First-principles data

| Crystal | Space group | Functional | Result |
|---|---|---|---|
| fluorite-type Cl$_{2}$Sr | Fm-3m | r2SCAN | cell volume 343.0 Å³; number of formula units Z 4; volume per atom 28.58 Å³ |
| ordered Rb$_{0.5}$K$_{0.5}$Se$_{0.5}$S$_{0.5}$ | P3m1 | PET-MAD-S 1.6 (machine-learned potential) | cell volume 138.2 Å³; number of atoms in the cell 4 |
| C12H12N2Te2 | P-1 | rVV10 | cell volume (28 atoms) 315.5 Å³; volume per atom 11.27 Å³ |
| intermetallic Li$_{3}$Zn | Fm-3m | r2SCAN | cell volume 263.9 Å³; number of formula units Z 4 |